trigonal CsCaCrCl6 (P312) / r2SCAN+U+rVV10 / magnetization: 0.12 T
amorphous Fe76B16Zr8 / DFT-r2SCAN (remark: a learned potential made the glass) / mass density: 7.29 g/cm³
orthorhombic Yb3Ir3Ga8 (Immm) / DFT-r2SCAN / mean Bader effective charge Q_B of Yb: 1.45 e / mean Bader effective charge Q_B of Ir: -1.21 e / mean Bader effective charge Q_B of Ga: -0.09 e
monoclinic Si8H19AlCl2N2 (P2_1) / rVV10 / min. optical phonon freq. at Γ (imag. as negative): 24.54 1/cm
orthorhombic V2MoMnB4 (Pmm2) / DFT-r2SCAN / max. atomic-sphere spin moment m_s: 2.50 Bohr magnetons
tetragonal CaRuIn5 (P4/mmm) / DFT-r2SCAN / maximum ρλ over the transport axes: 19.4 ×10⁻¹⁶ Ω m²
Sc3CuIn2 (P4/mmm) / DFT-r2SCAN / indium 5p occupation number per atom: 2.5 / centre of gravity of the occupied In 5p states with respect to the Fermi energy: -2.58 eV
tetragonal Sc3TiPd4 (I4/mmm) / PET-MAD-S 1.6 (machine-learned potential) / arithmetic mean of the Voigt and Reuss shear moduli: 33.35 GPa / VRH Young's modulus: 90.88 GPa / stiffness matrix element C11: 161.0 GPa / stiffness matrix element C12: 77.81 GPa / stiffness matrix element C13: 93.15 GPa / stiffness matrix element C33: 142.1 GPa